Simulation summary

| compound | space group | theory | result |
|---|---|---|---|
| Pb₁₈Ti₅WO₃₆ | Cm | r2SCAN+rVV10 | volume of the conventional unit cell (120 atoms) 1879 Å³ |
| lanthanum arsenate | I4₁/amd | MACE-MPA-0+D3(BJ) (machine-learned potential) | volume of the conventional unit cell (24 atoms) 362.8 Å³; volume per atom 15.12 Å³ |
| GaBNAs | P-6m2 | LDA | conventional cell volume 61.76 Å³; number of atoms in the cell 4 |
| Ag₄Au₂TaNbS₈ | P-4m2 | AM05 | unit cell volume 418.6 Å³; number of formula units Z 1 |
| FeNi₂Al₄ | I4/mmm | r2SCAN | unit cell volume (Z = 2) 185.1 Å³; volume per atom 13.22 Å³ |
| KInO | C2/m | r2SCAN+rVV10 | unit-cell volume (Z = 4) 266.6 Å³ |
| Rb₂CuHgBr₆ | P1 | r2SCAN+rVV10 | unit-cell volume (Z = 2) 639.2 Å³ |
| cubic antiperovskite Ca3GeO | Pm-3m | SevenNet-0 (machine-learned potential) | volume of the unit cell 106.4 Å³; number of formula units Z 1; volume per atom 21.29 Å³ |
| TlLaSe₂ | R-3m | r2SCAN+rVV10 | cell volume V (hexagonal axes) 380.3 Å³; number of formula units Z 3 |
| delta-titanium hydride | - | PW91 | volume of the conventional unit cell 86.21 Å³; number of atoms in the cell 12 |
| C₁₁H₁₈N₄S₃ | P2₁ | r2SCAN+rVV10 | unit cell volume (72 atoms) 679.0 Å³ |
| LiIn₃O₂ | R-3m | PBEsol | unit-cell volume (hexagonal axes, 18 atoms) 347.5 Å³; volume per atom 19.31 Å³ |
| Li4AgCu | Amm2 | HSE06 | cell volume V 188.6 Å³; number of formula units Z 2 |
| GaSbP₂ | P-4m2 | LDA | volume of the unit cell (Z = 1) 95.38 Å³ |
| ScPt3Ga3 | R-3 | MACE-MPA-0 (machine-learned potential) | cell volume V (hexagonal axes) 708.6 Å³; number of atoms in the cell 42 |
| ordered LiZnSb₀.₅P₀.₅ | P-4m2 | PBEsol+D3(BJ) | volume of the conventional unit cell (6 atoms) 102.8 Å³ |